Simulation summary

According to WC, monoclinic As3 Ga5 N1 P1 (010) (Cm) (slab thickness = 7.6 Å) (remark: doubtful: it includes the strain energy of another functional's geometry) has a surface energy of 0.6 J/m2.